compound; symmetry; method; volume of the unit cell [Å³]; number of atoms in the cell
Pd2Te; I4/mmm; r2SCAN; 107.3; 6
Zr2NSe; P4/mmm; optB88-vdW; 67.54; 4